Calculated properties

1. monoclinic NaTl3In2Cl6 (C2/m, no. 12): r2SCAN+rVV10 nearest-neighbour Na–Cl distance 2.74 angstrom, nearest-neighbour Tl–Cl distance 2.98 angstrom, nearest-neighbour In–Cl distance 3.00 angstrom
2. amorphous Ga2O3, Al on Ga's site, mean over sites: DFT-HSE06 (remark: this method failed its lab check; a learned potential made the glass; the carrier often lies away from the defect) (+/0) donor level above the valence band 0.61 eV, (+/0) donor level below the conduction band 3.14 eV